Task: estimate the r2SCAN meta-GGA result for a (11-20)-oriented surface of wurtzite Si₀.₅Ge₀.₅ (d_slab = 5.9 Å, hydrogen termination).
Answer: surface electron affinity 2.76 eV

Task: estimate the PET-MAD-S 1.6 (machine-learned potential) result for tetragonal Pb₂MgSn₂Te₅ (P4mm).
Answer: lowest optical phonon at the zone centre (negative if imaginary) -41.66 cm⁻¹

Q: What does r2SCAN meta-GGA give for BaIn2Se4 (Cccm)?
A: The volume is 32.1 Å³ per atom.

Q: What does DFT (PBEsol) give for B1 lithium chloride?
A: The bulk modulus is 35 GPa.
Experiment gives it a bulk modulus of 31.8 GPa (single crystal, 295 K, single-crystal elastic constants).

Task: estimate the PBEsol, harmonic result for trigonal Li₃DySb₂ (P-3m1).
Answer: top of the phonon spectrum by PBEsol 416 cm⁻¹, most imaginary phonon (negative, or 0 if there is none) by PBEsol 0 cm⁻¹, lowest optical phonon at Γ (negative if imaginary) by PBEsol 96 cm⁻¹, mean frequency of Sb's vibrations by PBEsol 106 cm⁻¹, root-mean-square displacement of Sb along one axis at 298 K by PBEsol 0.091 Å and root-mean-square displacement of Sb along one axis at 0 K by PBEsol 0.0387 Å

Task: estimate the HSE06 hybrid DFT result for hexagonal CaHSeI (P6₃mc).
Answer: computed least direct gap 4.77 eV

Q: What does HSE06 hybrid DFT give for BiB2O3F3 (P1)?
A: The computed band gap is 7.18 eV.

Task: estimate the r2SCAN+rVV10 result for tetragonal Pd₂HfTe₂ (I-42d).
Answer: net moment 0.00 μB per atom

Q: What does r2SCAN meta-GGA give for KCuGaF6 (P-421m)?
A: The computed least direct gap is 1.31 eV.

Q: What does DFT (PBE) give for alpha-potassium hyperoxide?
A: The largest atomic moment is 0.32 μB, the magnetisation is 0.22 T, the size of the spin polarisation at Fermi level is 100 % and the lead of parallel spins over the best other order is 34 meV per magnetic atom.

Task: estimate the PBE0 result for orthorhombic ordered Ge₀.₅Si₀.₅O₂ (Cmmm).
Answer: computed band gap 5.42 eV

Q: What does DFT (PBEsol) give for B1 tantalum(IV) carbide ((001)-plane biaxial strain: -2.4%)?
A: The lowest optical phonon at the zone centre (negative if imaginary) is 523.7 cm⁻¹.

Task: estimate the revPBE+D3(BJ) result for rhombohedral ordered Cd₀.₅Zn₀.₅Se₀.₅Te₀.₅ (R3m).
Answer: lowest optical phonon at the zone centre (negative if imaginary) 33.57 cm⁻¹

Q: What does r2SCAN, from the optical spectrum give for cubic Mg₂RuGe (F-43m)?
A: The plasma energy of the free electrons is 5.56 eV.

Q: What does r2SCAN meta-GGA give for orthorhombic LiVO₂(OH)₂ (Fdd2) (without spin polarization)?
A: The computed least direct gap is 3.64 eV.

Task: estimate the r2SCAN meta-GGA result for orthorhombic strontium magnesium tetrafluoride (SrMgF₄) (Cmcm).
Answer: density 3.85 g/cm³, energy above competing phases 54 meV/atom and cohesive energy 5.15 eV/atom
Experimentally, it has a density of 3.9 g/cm³ (X-ray density, X-ray powder diffraction).